First-principles data

DFT (r2SCAN) gives Mg3 N4 Sr1 Ti1 in Cm, no. 8 a hole effective mass along b of 1.1 m_e, a hole mass 9° off the c-axis of 1.3 m_e and a m_h at 9° to the (100) plane normal of 3.3 m_e.

DFT (r2SCAN) predicts that H10 Mg3 Rb4 in Cmce, no. 64 has a c-axis hole effective mass of 1.3 m_e, an effective mass of holes in the a direction of 1.8 m_e and a hole effective mass along b of 25 m_e.